delafossite CuAlO2 (R-3m), Zn on the Al site (Zn(Al)), on 1 of 7 sublattice sites / HSE06 (remark: doubtful: it includes the strain energy of another functional's geometry) / substitution energy: 5.4 eV
ScNiBe2 (R-3m) / r2SCAN / density: 4.21 g/cm³ / energy above competing phases: 37 meV/atom / cohesive energy: 4.39 eV/atom / states at Fermi level: 0.60 per eV per atom
ScNiAs (F-43m), (001) plane strained biaxially by -1.5%, remaining dimensions unchanged / AM05 / theoretical band gap: 0.5 eV
Ba4ZnGa12Sn4P6 (I-43m), (100)-oriented surface / r2SCAN / surface energy: 0.8 J/m²
PrRuSn (Pnma) / r2SCAN / resistivity times mean free path along worst axis: 44.2 ×10⁻¹⁶ Ω m²
Ba2Ag3AuZn4 (P-4m2) / r2SCAN / plasma frequency: 4.36 eV / rms Fermi velocity: 6.45 ×10⁵ m/s / resistivity times mean free path: 17.7 ×10⁻¹⁶ Ω m² / lowest plasma frequency: 3.64 eV / highest plasma frequency: 4.68 eV / resistivity times mean free path along best axis: 15.3 ×10⁻¹⁶ Ω m²
C6H6N9Na3O3 (P-62c) / r²SCAN+rVV10 / isochoric specific heat at 298 K: 1.14 J/(g K)
Gd0.75Y0.25TaO4 (C2/c), chemically disordered alloy / r2SCAN / volume: 13 Å³ per atom